Calculated properties

compound; space group; case; functional; remark; result
Zr2Pd2AgAuIn2; P-4m2; -; r²SCAN; -; density of states at the Fermi level 0.39 per eV per atom
MoNi₇; P-6m2, hexagonal; +1% (0001) biaxial strain; HSE12s; -; mean atomic volume 11.0 Å³ per atom
AgCuZnSiTe₄; I-4, tetragonal; aluminum at the zinc position, at the chemical potential limit most favorable to the defect; r2SCAN+rVV10 with HSE06 band edges; further charges may be stable; "formation energy in the +1 charge state with the Fermi level at the valence band maximum 0.33 eV; formation energy in the 0 charge state with the Fermi level at the valence band maximum 1.30 eV"
PbSc₂Te₄ (103) surface; I4₁/amd, tetragonal; -; r2SCAN+rVV10; perhaps lowered by a distortion; E_surf 0.51 J m⁻²